Computed values

Within r2SCAN+rVV10, PuS₄Sr₂ in Pbam is found to have an effective hole mass parallel to b of 1.7 m_0, a hole effective mass along c of 3.5 m_0 and an effective hole mass parallel to a of 4.4 m_0.

MnNb₃O₆ in C2/m was studied in r2SCAN+U shifted to the HSE06 gap, where its theoretical absorption onset relative to the band gap equals 0.36 eV, its E_onset (direct absorption, α = 10/μm) equals 0.88 eV, its direct optical absorption coefficient α at λ = 589 nm equals 23 per μm and its limiting efficiency of a 0.5-micrometre-thick solar cell based on the direct absorption spectrum equals 7.6 %.